Computed values

hexagonal SrY<sub>4</sub>Si<sub>3</sub>O<sub>13</sub> [P6<sub>3</sub>, #173] / r²SCAN / upper-bound estimate of the polarization reversal barrier E<sub>b</sub>: 150 meV atom⁻¹ / upper limit on the depth of the polar energy well: 133 meV atom⁻¹ / energy of the nonpolar reference structure relative to the polar phase: 133 meV atom⁻¹
monoclinic ordered Mg<sub>0.125</sub>Zn<sub>0.875</sub>O [Cm, #8] / r²SCAN / upper-bound estimate of the polarization reversal barrier E<sub>b</sub>: 168 meV atom⁻¹ / upper limit on the depth of the polar energy well: 168 meV atom⁻¹ / upper bound on the ideal switching field: 106 MV/cm / energy of the nonpolar reference structure relative to the polar phase: 168 meV atom⁻¹
Mg2Ti3O8 [P63mc] / r²SCAN / upper-bound estimate of the polarization reversal barrier E<sub>b</sub>: 455 meV atom⁻¹ / upper limit on the depth of the polar energy well: 168 meV atom⁻¹ / upper bound on the ideal switching field: 761 MV/cm / energy of the nonpolar reference structure relative to the polar phase: 168 meV atom⁻¹